According to PET-OMat-S (machine-learned potential), Ta2PdSi2 [Immm] has a cell volume (Z = 2) of 153.6 Å³ and a volume per atom of 15.36 Å³.
At the DFT (PBE) level, Rb₂Cs₂PCl [R3̄m] shows a cell volume (hexagonal axes) of 871.2 Å³ and a number of formula units Z of 3.
According to hybrid DFT (HSE06), NaMn2SbTe [I41md] has a cell volume (20 atoms) of 575.8 Å³ and a volume per atom of 28.79 Å³.
At the DFT (PBE) level, HgSb [Pbca] shows a cell volume (Z = 8) of 488.7 Å³.